Computed values

half-Heusler NbFeBi (F-43m) by DFT (PBEsol) -> unit cell volume 216.7 Å³, number of atoms in the cell 12
SrMgScPt2 (F222) by mBEEF -> volume of the unit cell (Z = 4) 448.2 Å³, volume per atom 22.41 Å³
Ca2SiGeO6 (Fm-3m) by DFT (PBEsol) -> volume of the unit cell 390.0 Å³, number of formula units Z 4
ordered Ga0.5Al0.5N (Cm) by MACE-MPA-0+D3(BJ) (machine-learned potential) -> cell volume 262.6 Å³, number of atoms in the cell 24